First-principles data

Ga2Zn3Se6 (R3) was studied in DFT (r2SCAN), where its energy above hull equals 23 meV/atom, its cohesive energy equals 3.07 eV/atom and its density equals 5.10 g/cm³.
A random solid solution of ZnGe0.643Si0.357As2 (I-42d) was studied in hybrid DFT (HSE06), where its calculated band gap with spin-orbit coupling equals 1.29 eV.
VSi2O6 (Pbca) was studied in r2SCAN+U, where its volume equals 11.3 Å³ per atom.
Holes in BiCdSe2I (C2/m) was studied in HSE06 + SOC, where its Seebeck coefficient at 900 K (doping 1e+18 per cm³) equals 786 μV/K, its Seebeck coefficient at 900 K (doping 1e+19 per cm³) equals 588 μV/K, its Seebeck coefficient at 900 K (doping 1e+20 per cm³) equals 392 μV/K and its Seebeck coefficient at 900 K (doping 1e+21 per cm³) equals 204 μV/K.